At the r2SCAN with HSE06 band edges level, a N-for-O substitution (N_O) in rhombohedral double perovskite Ba2BiSbO6 shows a zero phonon line (electron capture at charge 0) of 2.10 eV, a relaxation energy (electron capture at charge 0) of 0.54 eV, a mean phonon energy (electron capture at charge 0) of 65 meV, a lower bound on the Huang Rhys factor (electron capture at charge 0) of 8.2, a classical barrier to nonradiative capture (electron capture at charge 0) of 1.14 eV and an emission peak if radiative (electron capture at charge 0) of 1.56 eV.
According to r²SCAN, Hf2ZnAl5 in Pbam has a states at the Fermi level per eV per atom of its element (Hf 5d) of 0.49, a states at the Fermi level per eV per atom of its element (Zn 3d) of 0.012 and a states at the Fermi level per eV per atom of its element (Al 3p) of 0.14.